Simulation summary

We ran r²SCAN with HSE06's shift on amorphous Ta83Hf17 oxide (remark: a learned potential made the glass) and found that its theoretical Tauc gap is 4.707 eV and its refractive index at 633 nm is 2.115.